Q: What does r2SCAN give for Ca5Pt2Ge [I4/mcm, tetragonal]?
A: The unit-cell volume (32 atoms) is 836.5 Å³.

Task: estimate the vdW-DF-cx result for gamma-GaSe [R3m].
Answer: unit-cell volume (hexagonal axes, 12 atoms) 293.8 Å³

Q: What does r2SCAN give for Sc3B4S [R-3m, rhombohedral]?
A: The unit-cell volume (hexagonal axes, 24 atoms) is 282.2 Å³.

Task: estimate the r2SCAN result for Ti5RuAl10 [P4mm].
Answer: unit-cell volume 247.1 Å³ and number of atoms in the cell 16

Task: estimate the r2SCAN+rVV10 result for Cs3Ho2TmSe6 [C2/m, monoclinic].
Answer: unit-cell volume (Z = 2) 750.7 Å³ and volume per atom 31.28 Å³

Task: estimate the rSCAN result for CsLiZnO2 [I-4m2].
Answer: unit-cell volume (Z = 2) 152.0 Å³

Task: estimate the LDA result for InSbGeTe4 [R3m].
Answer: unit-cell volume (hexagonal axes) 598.6 Å³ and number of formula units Z 3

Task: estimate the r2SCAN+rVV10 result for CaMgBiAs [I4/mmm, tetragonal].
Answer: unit-cell volume (Z = 4) 418.1 Å³ and volume per atom 26.13 Å³

Q: What does PBE0 give for Pb2ZnF6 [P-3m1, trigonal]?
A: The unit-cell volume (Z = 1) is 121.8 Å³ and the volume per atom is 13.53 Å³.

Task: estimate the r2SCAN result for B4O5F2 [Cmc21, orthorhombic].
Answer: unit-cell volume (Z = 4) 378.4 Å³

Task: estimate the PBE result for SiGeO4 [P21, monoclinic].
Answer: unit-cell volume 193.2 Å³, number of formula units Z 2 and volume per atom 16.10 Å³

Task: estimate the r2SCAN result for V2H [P-4m2].
Answer: unit-cell volume 29.07 Å³ and number of formula units Z 1

Task: estimate the r2SCAN result for CaPb4S5 [I4/m].
Answer: unit-cell volume 521.3 Å³ and number of formula units Z 2

Task: estimate the r2SCAN result for Rb2ThAu2Se4 [C2/m, monoclinic].
Answer: unit-cell volume 536.9 Å³ and number of formula units Z 2

Task: estimate the r2SCAN+rVV10 result for NpI3Br [Cmcm, orthorhombic].
Answer: unit-cell volume 858.0 Å³ and number of formula units Z 4

Task: estimate the PET-OMAD-S (machine-learned potential) result for ordered Ba0.5Sr1.5MgAs2 [Cm, monoclinic].
Answer: unit-cell volume 582.8 Å³ and number of atoms in the cell 20

Q: What does PET-OMAD-S (machine-learned potential) give for Pb3CdSnTe5 [R3m, rhombohedral]?
A: The unit-cell volume (hexagonal axes) is 946.6 Å³, the number of atoms in the cell is 30 and the volume per atom is 31.55 Å³.

Q: What does r2SCAN+rVV10 give for TiTaSe4 [P-1, triclinic]?
A: The unit-cell volume (6 atoms) is 133.3 Å³ and the volume per atom is 22.22 Å³.

Q: What does SevenNet-l3i5 (machine-learned potential) give for TaVS5 [I4mm, tetragonal]?
A: The unit-cell volume is 446.1 Å³ and the number of formula units Z is 2.

Task: estimate the EAM (force field) result for Ni7PdAu6Al2 [C2].
Answer: unit-cell volume (Z = 2) 459.0 Å³

Q: What does r2SCAN give for RbMg4Bi3 [P4/mmm, tetragonal] (remark: doubtful: two programs disagree under PBEsol)?
A: The unit-cell volume is 262.5 Å³ and the number of formula units Z is 1.

Task: estimate the r2SCAN result for potassium silicide [I41/acd, tetragonal].
Answer: unit-cell volume (64 atoms) 1928 Å³

Q: What does r2SCAN+rVV10 give for Al16O23 [P1, triclinic]?
A: The unit-cell volume (Z = 1) is 347.9 Å³ and the volume per atom is 8.920 Å³.

Task: estimate the MACE-MPA-0 (machine-learned potential) result for RuAl2 [Fddd].
Answer: unit-cell volume 331.9 Å³ and number of atoms in the cell 24

Q: What does r2SCAN give for HfMoO4(TeO3) [P3m1, trigonal]?
A: The unit-cell volume (Z = 1) is 148.5 Å³.

Task: estimate the r2SCAN result for BaMg3In9 [C2/m, monoclinic].
Answer: unit-cell volume (Z = 2) 681.7 Å³ and volume per atom 26.22 Å³

Task: estimate the PBE result for cubic zirconium dioxide [Fm-3m, cubic].
Answer: unit-cell volume (Z = 4) 133.9 Å³ and volume per atom 11.16 Å³

Task: estimate the r2SCAN result for Mg2Co2In [P4/mbm, tetragonal].
Answer: unit-cell volume (Z = 2) 168.2 Å³

Q: What does r2SCAN+rVV10 give for copper(II) tetracyanoborate [C2/m, monoclinic]?
A: The unit-cell volume is 558.6 Å³ and the number of formula units Z is 2.

Q: What does PBEsol give for KScTi2O6 [C2/c, monoclinic]?
A: The unit-cell volume (40 atoms) is 626.7 Å³.

Task: estimate the optB88-vdW result for ordered In0.75Ga0.25P [Amm2, orthorhombic].
Answer: unit-cell volume 420.3 Å³ and number of atoms in the cell 16

Task: estimate the PBE result for body-centered tetragonal indium.
Answer: unit-cell volume (2 atoms) 55.94 Å³ and volume per atom 27.97 Å³